* EuO (R3m): PBEsol (remark: not the ground state) cell volume (hexagonal axes, 6 atoms) 117.2 Å³
* MgZnS2 (Pna21): HSE06 unit cell volume 341.3 Å³, number of formula units Z 4, volume per atom 21.33 Å³
* CrNiPd14 (Amm2): r2SCAN cell volume V (32 atoms) 471.4 Å³
* HfGe (Immm): r2SCAN volume of the conventional unit cell 151.8 Å³, number of formula units Z 4, volume per atom 18.97 Å³
* SnCu2MgTe3Se (Cm): vdW-DF3-opt1 cell volume V 451.1 Å³, number of atoms in the cell 16
* PbSr3S4 (P4/mmm): r2SCAN volume of the unit cell 219.0 Å³, number of atoms in the cell 8, volume per atom 27.38 Å³
* Ti9Si2C8 (P63/mmc): r2SCAN cell volume V (Z = 2) 422.6 Å³, volume per atom 11.12 Å³
* CdCs2I4 (Pnma): r2SCAN cell volume V (28 atoms) 1432 Å³